Computed values

| Crystal | Symmetry | Functional | Result |
|---|---|---|---|
| orthorhombic HfFe2Si2 | Pbcm | r²SCAN | V_zz at the Hf nucleus 8.70 ×10²¹ V/m²; η_Q(Hf) 0.29; magnitude of the Hf quadrupole coupling constant 709 MHz; highest-frequency Hf NQR line 151 MHz |
| monoclinic MnTcCl6 | C2 | r2SCAN+U+rVV10 | V_zz at the Mn nucleus 0.98 ×10²¹ V/m²; η_Q(Mn) 0.43; magnitude of the Mn quadrupole coupling constant 7.79 MHz; highest-frequency Mn NQR line 2.26 MHz; V_zz at the Tc nucleus -0.62 ×10²¹ V/m²; η_Q(Tc) 0.48 |